Ti2AuC(0001) surface [P-3m1, no. 164] by DFT-r2SCAN (remark: on (0001), next to Au) => energy barrier for dissociating gaseous H2O on the surface (r²SCAN) 1.48 eV, ΔE‡_diss(H2O*, r²SCAN) 1.74 eV, H2O dissociation TS energy (r2SCAN) 1.48 eV